First-principles data

| Formula | Symmetry | Functional | γ_el [mJ/(mol K²)] |
|---|---|---|---|
| CrTiSiN | R3m | PBEsol+DMFT | 29.608 |
| WCoAl5 | P4/mmm | PBEsol+DMFT | 12.817 |